| Formula | Symmetry | Theory | Remark | Result |
|---|---|---|---|---|
| Rb2U3PuO12 | R-3m | r2SCAN shifted to the HSE06 gap | - | refractive index for 589 nm light polarised normal to the c axis 1.96; index of refraction for c-polarized light (589 nm) 2.02 |
| rhombohedral Sc6PtO12 | R-3 | r2SCAN | - | scandium electric field gradient (Vzz) -5.05 ×10²¹ V/m²; asymmetry parameter of the electric field gradient at Sc 0.54; abs(CQ) for Sc 26.9 MHz; highest ν_NQR(Sc) 5.58 MHz |
| monoclinic Zn4HgCdS4Se2 | Cm | LDA | - | electron effective mass 0.08 m₀ |
| tetragonal AgRb2F5 | P4/mmm | HSE06 | - | wavenumber of the lowest-lying optical phonon at the Brillouin zone centre (negative if imaginary) 11.30 1/cm |
| monoclinic Ir2ZnSr6O12 | C2/m | r2SCAN | - | E above hull 4 meV atom⁻¹; E_coh 5.16 eV/atom; volumetric mass density 6.63 g/cm³; formation energy per atom including spin-orbit coupling -2.286 eV/atom |
| cubic SnAuPdCa | F-43m | r2SCAN | - | ε′(633 nm) -18; imaginary part of the dielectric function at 633 nm 12 |
| monoclinic CdAsP | C2 | HSE06 | - | calculated direct band gap 1.78 eV; bandgap calculated with spin–orbit coupling (SOC) 1.20 eV |
| orthorhombic Ir2MgSe6 | Cmmm | MS1 | doubtful: it includes the strain energy of another functional's geometry | formation energy from the elements -0.1 eV/atom |
| trigonal PdCaIO6 | P-31c | r2SCAN | - | electron DOS mass mde 9.7 m₀; NC (300 K) 7.6e+20 per cm³; CB1–CB2 separation within the CBM spin channel 0.00 eV; valence-band hole effective mass 44 m₀; hole density-of-states effective mass 19 m₀; hole effective density of states (Nv) at 300 K 2.1e+21 per cm³ |
| rhombohedral tetratin triphosphide (Sn4P3) | R-3m | r2SCAN | - | electrical resistivity along the a axis at 300 K 18 μΩ cm; ρ (I ∥ c) at 300 K 36 μΩ cm |
| Dy2VO5 | Pnma | r2SCAN+U, with PBEsol+U's ε∞ | - | highest Γ-point phonon frequency including LO–TO splitting 930 1/cm; birefringence in the static limit 0.088 |
| hexagonal CoCe2Si3 | P6/mmm | r2SCAN | - | E above hull 0.0 meV atom⁻¹; E_coh 5.18 eV/atom; volumetric mass density 5.99 g/cm³ |